DFT results

monoclinic intermetallic Yb₄Ni₆Al₂₃ [C2/m] by r2SCAN => electronic density of states N(EF) with SO coupling 0.57 per eV per atom
Y2Ir2Sn [C2/c] by r2SCAN => electronic density of states N(EF) with SO coupling 0.67 per eV per atom
tetragonal intermetallic SrHfPt₂ [P4/mmm] by r2SCAN => electronic density of states N(EF) with SO coupling 0.53 per eV per atom
monoclinic Ba₆Bi₂PS [P2₁/c] by r2SCAN+rVV10 => electronic density of states N(EF) with SO coupling 0.39 per eV per atom
orthorhombic intermetallic CaIr₂Ga₃ [Cmcm] by r2SCAN => electronic density of states N(EF) with SO coupling 0.43 per eV per atom
ScMgSn [P63/mmc] by r2SCAN => electronic density of states N(EF) with SO coupling 0.41 per eV per atom
orthorhombic intermetallic YSc₂Au [Cmcm] by r2SCAN => electronic density of states N(EF) with SO coupling 0.86 per eV per atom
tetragonal scandium gallium antimonide Sc₅GaSb₂ [I4/mcm] by r2SCAN => electronic density of states N(EF) with SO coupling 0.59 per eV per atom
tetragonal intermetallic Ba₄AuGa [P4/mmm] by r2SCAN+rVV10 => electronic density of states N(EF) with SO coupling 0.77 per eV per atom
trigonal manganese chromium telluride Mn₂CrTe₆ [P-31m] by r2SCAN+rVV10 => electronic density of states N(EF) with SO coupling 0.23 per eV per atom
tetragonal lanthanum cobalt tin antimonide LaCo₂SnSb [P4/nmm] by r2SCAN => electronic density of states N(EF) with SO coupling 0.75 per eV per atom
orthorhombic intermetallic Ir₆ZnAl₅ [Cmmm] by r2SCAN => electronic density of states N(EF) with SO coupling 0.11 per eV per atom, binding energy per atom relative to free atoms (SOC included) 5.73 eV per atom
tetragonal intermetallic MgTa₄Pt₅ [P4/mmm] by r2SCAN => electronic density of states N(EF) with SO coupling 0.40 per eV per atom, binding energy per atom relative to free atoms (SOC included) 6.47 eV per atom
cubic intermetallic UNi₂In [Fm-3m] by r2SCAN => electronic density of states N(EF) with SO coupling 1.11 per eV per atom
Sr2Au3Ga [Fmmm] by r2SCAN => electronic density of states N(EF) with SO coupling 0.54 per eV per atom
WNi5Ir6 [Immm] by r2SCAN => electronic density of states N(EF) with SO coupling 0.91 per eV per atom, binding energy per atom relative to free atoms (SOC included) 5.79 eV per atom